DFT results

DFT (r2SCAN) run on Ta2Se3 (space group C2/m, no. 12) finished: bulk modulus −V(∂P/∂V) = 50.1 GPa
r2SCAN+rVV10 run on orthorhombic PdS2 (space group Pbca) finished: bulk modulus −V(∂P/∂V) = 34.7 GPa
r2SCAN+rVV10 run on C2H8Ag2ClN5O3S2 (space group P-1, no. 2) finished: bulk modulus −V(∂P/∂V) = 17.6 GPa
DFT (r2SCAN) run on V7Mo2 (space group C2/m) finished: bulk modulus −V(∂P/∂V) = 198 GPa